Calculated properties

Q: What does r2SCAN meta-GGA give for tetragonal YRu2Ga2B (P4/mmm, no. 123)?
A: The reflectance at a wavelength of 450 nm is 38 %, the reflectance at a wavelength of 550 nm is 43 %, the reflectance at a wavelength of 633 nm is 45 % and the reflectance at a wavelength of 650 nm is 44 %.